Computed values

When a freestanding sheet of Ir1 S4 Sn1 (space group C2/m) (4L) is calculated with OFR2, the calculated E<sub>g</sub> is 0.00 eV.
We ran r2SCAN on Sr2IrPtN (space group P4/mmm) and found that its ρλ product along the least favorable axis is 389 ×10⁻¹⁶ Ω m².
When B1 Gd1 Ni4(0001) (space group P6/mmm) (top layer 3 Ni, then GdB<sub>2</sub>) is calculated with r2SCAN, the workfunction is 4.87 eV.
We ran SevenNet-l3i5 (machine-learned potential) on La1 P1 Se1 Sr1 (space group R3m) and found that its V/N is 29.7 A^3/atom.